Computed values

According to DFT-LDA, YGaAlAs3 (C222_1) has a unit-cell volume (Z = 4) of 607.1 Å³ and a volume per atom of 25.30 Å³.

According to hybrid DFT (HSE06), Cu2SnSe2S (Cc) has a volume of the conventional unit cell of 539.5 Å³ and a number of atoms in the cell of 24.